[r2SCAN+U] Li2CuUO4 (space group I-4m2, tetragonal): net magnetic moment = 0.00 μB per formula unit
[DFT-r2SCAN] RbCo2Al9 (space group P6/mmm): net magnetic moment = 0.00 μB per formula unit
[DFT-r2SCAN] YHf3N4 (space group P63/mmc): net magnetic moment = 0.00 μB per formula unit
[LAK] MnFe2 (space group Fmmm, orthorhombic) (remark: another spin order may be lower): net magnetic moment = 8.49 μB per formula unit